PBEsol predicts that dizirconium silicide in I4/mmm has a unit cell volume (Z = 4) of 227.5 Å³.

PET-OMAD-S (machine-learned potential) gives HfZr2GeO8 in C2/m a unit cell volume of 282.5 Å³, a number of formula units Z of 2 and a volume per atom of 11.77 Å³.

PET-OMat-S (machine-learned potential) gives Mg12Zn2AlGa in P4/mmm a conventional cell volume of 328.3 Å³ and a number of formula units Z of 1.

EAM (force field) predicts that Fe5Co4Pt2Ni3 in P4mm has a volume of the unit cell (Z = 1) of 160.9 Å³.

LDA predicts that CsHf2Te3Se in P2_1/m has a cell volume V (14 atoms) of 466.3 Å³ and a volume per atom of 33.31 Å³.

r2SCAN gives MnFe2Ni in P4/mmm a volume of the unit cell of 49.12 Å³ and a number of atoms in the cell of 4.

PBE predicts that InGaAsSb in Pmm2 has a conventional cell volume of 120.6 Å³ and a number of atoms in the cell of 4.

r2SCANh gives chalcopyrite magnesium silicon phosphide a unit-cell volume (Z = 4) of 332.2 Å³ and a volume per atom of 20.76 Å³.

r2SCAN+SOC gives YWN3 in C2/m a unit cell volume of 288.0 Å³, a number of formula units Z of 4 and a volume per atom of 14.40 Å³.

PET-OMAD-S (machine-learned potential) gives hcp gold a unit cell volume of 33.92 Å³ and a number of atoms in the cell of 2.

PBE predicts that marcasite-type osmium diphosphide has a unit cell volume (Z = 2) of 89.74 Å³ and a volume per atom of 14.96 Å³.

r2SCAN+U gives Ca4MnO5 in P4/nmm a cell volume V of 264.8 Å³, a number of formula units Z of 2 and a volume per atom of 13.24 Å³.

BEEF-vdW gives CdSc2Zr in P4/mmm a unit cell volume of 92.43 Å³ and a number of formula units Z of 1.

HSE06 gives Sr2CuZnO4 in P4/mmm a unit cell volume (Z = 1) of 128.6 Å³.

HSEsol gives InSnAu4Sb2Bi4 in Pm a unit cell volume of 316.6 Å³, a number of formula units Z of 1 and a volume per atom of 26.39 Å³.

AM05 gives Tl2TeI6 in P21/c a unit cell volume of 762.1 Å³ and a number of atoms in the cell of 18.

r2SCAN+rVV10 predicts that Cs3Rb3SeS2 in P-62m has a volume of the conventional unit cell (Z = 1) of 337.9 Å³ and a volume per atom of 37.55 Å³.

r2SCAN+rVV10 gives In3Sb2 in P-3m1 a cell volume (5 atoms) of 139.6 Å³.

r2SCAN+rVV10 predicts that ZnPbGe4N2 in P-6m2 has a conventional cell volume (Z = 1) of 140.8 Å³ and a volume per atom of 17.59 Å³.

r2SCAN gives Heusler Ni2TiAl a cell volume of 199.8 Å³, a number of formula units Z of 4 and a volume per atom of 12.49 Å³.

r2SCAN predicts that TlSmSe2 in R-3m has a cell volume V (hexagonal axes) of 362.8 Å³ and a number of formula units Z of 3.

SevenNet-l3i5 (machine-learned potential) gives KBi2NbSe6 in C2/m a conventional cell volume (Z = 4) of 1254 Å³.

r2SCAN+rVV10 gives BaCaBi2 in P2_1/m a unit cell volume of 309.4 Å³, a number of formula units Z of 2 and a volume per atom of 38.67 Å³.

r2SCAN gives SrY2F8 in C2/m a unit cell volume of 290.3 Å³, a number of atoms in the cell of 22 and a volume per atom of 13.20 Å³.

PBEsol predicts that ordered Mg0.75Zn0.25O in Imm2 has a unit-cell volume of 178.0 Å³, a number of atoms in the cell of 16 and a volume per atom of 11.12 Å³.

PBEsol predicts that HfSn3O8 in C222 has a unit cell volume of 331.9 Å³ and a number of atoms in the cell of 24.

r2SCAN+SOC predicts that Lu4S4TeSe in C2/m has a cell volume (20 atoms) of 536.9 Å³ and a volume per atom of 26.85 Å³.

r2SCAN+U predicts that AlVO2(BO3) in P-1 has a unit cell volume of 693.6 Å³ and a number of atoms in the cell of 80.

HSEsol predicts that AgCuHgGeTe4 in I-4 has a conventional cell volume (Z = 2) of 469.0 Å³.

PET-OMat-S (machine-learned potential) predicts that CoPtNiSi3 in Pmm2 (remark: doubtful: it relaxed to a cell whose proportions differ from the given one's by over 8%) has a unit cell volume (Z = 1) of 82.83 Å³.

r2SCAN gives La2Mn2Ge2N in C2/m a volume of the conventional unit cell of 274.3 Å³ and a number of atoms in the cell of 14.

HSE06+D3 predicts that MgSb4Te7 in P-3m1 has a conventional cell volume (Z = 1) of 354.1 Å³.